DFT results

Q: What does SevenNet-l3i5 (machine-learned potential) give for PbSiCSn in P3m1?
A: The unit cell volume (Z = 1) is 90.70 Å³ and the volume per atom is 22.68 Å³.

Q: What does PET-OMat-S (machine-learned potential) give for the lutetium palladium silicide Lu2Pd2Si in P4/mbm?
A: The volume of the conventional unit cell (Z = 2) is 196.1 Å³.

Q: What does AM05 give for the magnesium sodium nitride MgNaN in Ama2?
A: The unit cell volume (12 atoms) is 207.6 Å³.

Task: estimate the DFT (r2SCAN) result for Nb6Mo5Ti in Immm.
Answer: volume of the conventional unit cell (24 atoms) 403.0 Å³ and volume per atom 16.79 Å³